crystal; space group; functional; result; experiment
ordered Ga0.2Al0.8As; I-4, No. 82; r²SCAN; "shear elastic modulus 45 GPa; Young's modulus (Y) 113 GPa"; -
La1 O3 Sc1; R-3c, No. 167; r²SCAN+U; "theoretical density 5.79 g/cm³; decomposition energy (negative if stable) 22 meV/atom"; La1 O3 Sc1 (perovskite, Pnma): density 5.786 g/cm³ (from unit-cell volume)